{"compound": "amorphous La–O (40 at.% La and 60 at.% O)", "system": "B_i", "method": "hybrid DFT (HSE06)", "remark": "this method failed its lab check; a learned potential made the glass", "σ of ε(+3/+1) − E_VBM over sites [eV]": 0.13}